| Compound | Space group | Method | Remark | Result |
|---|---|---|---|---|
| D03 Fe3Ge | - | r2SCAN | - | magnetic moment 7.15 μB/formula unit |
| Ce1 Sn3 | Pm-3m | BEEF-vdW | in its own antiferromagnetic order | net magnetic moment 0.00 μB per formula unit |
| Mo1 N2 Ti1 | P-3m1 | PBE | - | net moment 0.35 μB/formula unit |
| Ga1 In1 Te1 | Imma | r2SCAN | - | net magnetic moment 0.00 μB/formula unit |
| Al2 La3 Pt7 | R-3m | PBE | - | total spin moment 0.00 μB per formula unit |
| DyTl | Pm-3m | PBE | 4f moments left out | total magnetic moment 0.00 μB/formula unit |
| CsCl-type HfCo | - | BLYP | - | net magnetisation per formula unit 0.91 Bohr magnetons |
| DyLuO2S | P3m1 | r2SCAN | 4f moments left out | total magnetic moment 0.00 μB per formula unit |
| VPtTe4 | P2/m | TPSS | other calculations of this phase find no net moment | magnetic moment 1.67 μB per formula unit |
| H4P3O3Cl7 | P1 | r2SCAN+rVV10 | - | net magnetisation per formula unit 0.00 Bohr magnetons |
| CaLu2ZrN4 | Cmmm | r2SCANh | - | total spin moment per formula unit 0.00 μB |
| Ag3 Cd2 Rb1 | Cmcm | r2SCAN | - | magnetic moment 0.00 μB per formula unit |